DFT results

Within DFT-r2SCAN, triclinic ZrAu4O4 in #1 is found to have a magnetization M of 0.00 μ_B/atom.
Within DFT-PBEsol, rhombohedral Zn15Cu2Ca2 in #166 is found to have a magnetization M of 0.00 μ_B/atom.
Within r²SCAN+U, trigonal NiPbKF6 in #149 is found to have a magnetization M of 0.00 μ_B/atom.
Within r²SCAN+U+rVV10, monoclinic Fe2NiKCl8 in #12 is found to have a magnetization M of 0.58 μ_B/atom.
tetragonal NiCo2Rh (110) in #99 (5.4 Å film) was studied in DFT-HSE06 (remark: doubtful: the cells may be in different spin or electronic states, so their differences needn't come from the stated change), where its magnetization M equals 1.54 μ_B/atom.
Na2AlNiO4 in P2/m (at 2 GPa) was studied in DFT-r2SCAN (remark: not the ground state), where its magnetization M equals 0.00 μ_B/atom.
rhombohedral Mn3GeC in #166 was studied in revTPSS, where its magnetization M equals 0.00 μ_B/atom.
Within r²SCAN+U, Ba2NpHfO6 in C2/m is found to have a magnetization M of 0.00 μ_B/atom.
orthorhombic InSc5 in #65 was studied in DFT-r2SCAN, where its magnetization M equals 0.00 μ_B/atom.
gamma-nickel orthosilicate (+3% biaxial strain in the (001) plane) was studied in DD-RSH-CAM, where its magnetization M equals 0.57 μ_B/atom.
Within DFT-r2SCAN, tetragonal Pd13MgCa2Si2 in #123 is found to have a magnetization M of 0.00 μ_B/atom.
Within DFT-HSE06, tetragonal Co2Zn2N in #123 is found to have a magnetization M of 0.40 μ_B/atom.